First-principles data

When W-site Re (ReW) in 3R-WS2 in R3m (in the growth that favours it most) is calculated with r²SCAN+rVV10 with HSE06 band edges, the midgap formation energy is 0.84 eV.